At the a search for surface states (r2SCAN+rVV10) level, ordered Ge0.75Si0.25Te (No. 31) (remark: may differ on a face or cut of like energy; a narrow gap among heavy atoms, without spin-orbit coupling) shows a theoretical semilocal surface band gap of 0.24 eV.